Computed values

Crystal, Space group, Method, Result
HfTaMo2, P4/mmm, r2SCAN, hull distance 95 meV/atom; cohesion energy 6.46 eV atom⁻¹; total density of states (TDOS) at EF 1.23 per eV per atom; band-structure Sommerfeld coefficient γ_band 11.60 mJ/(mol K²); calculated density 13.17 g/cc; formation enthalpy with spin-orbit coupling -0.073 eV atom⁻¹
Y5Pt2O12, C2/m, r2SCAN, heat capacity at constant volume (50 K) 48 J/(mol K); heat capacity at constant volume (100 K) 144 J/(mol K); heat capacity at constant volume (200 K) 294 J/(mol K); heat capacity at constant volume (298 K) 370 J/(mol K); heat capacity at constant volume (600 K) 443 J/(mol K); heat capacity at constant volume (1000 K) 462 J/(mol K)
Ti5Rh3, Im-3m, r2SCAN, hull distance 62 meV/atom; cohesion energy 5.61 eV atom⁻¹; total density of states (TDOS) at EF 1.18 per eV per atom; band-structure Sommerfeld coefficient γ_band 22.32 mJ/(mol K²); calculated density 7.61 g/cc
La2CuAgAs2O2, P-4m2, r2SCAN, hull distance 62 meV/atom; cohesion energy 5.11 eV atom⁻¹; total density of states (TDOS) at EF 0.49 per eV per atom; band-structure Sommerfeld coefficient γ_band 9.20 mJ/(mol K²); calculated density 6.92 g/cc